Computed values

DFT-r2SCAN run on Sc-Mg-Pd-Au compound ScMgPdAu (#216), Au-197 Moessbauer spectrometry finished: quadrupole splitting (Au) = 0.00 mm/s